DFT results

compound, symmetry, functional, remark, K0 [GPa]
Ba₂LaAlS₅, Cmc2₁, r2SCAN+rVV10, -, 44
Sr2In3Bi3, Pmmm, r2SCAN+rVV10, -, 41
MnW₂Co₃Pt₃Ni₃, P1̄, PBEsol, doubtful: it relaxed to a cell whose proportions differ from the given one's by over 8%, 265
HfAuNi₄, F4̄3m, PET-OMat-S (machine-learned potential), -, 191
FeNi₉Zn₂, P4/mmm, PET-OMat-S (machine-learned potential), -, 177
ReGe2, C2/m, r2SCAN, -, 172
NbTiGe, I4/mmm, PBEsol, -, 169
Pd₆TlBi₁₁, Cm, r2SCAN, -, 53
CaPtGa₄, Cmcm, r2SCAN, -, 81
Cs₂SiP₂, Ibam, r2SCAN, -, 20
C₁₀H₁₂N₂O₄S, P1̄, r2SCAN+rVV10, -, 14
Y₆C₂O₃N, C2/m, r2SCAN, -, 148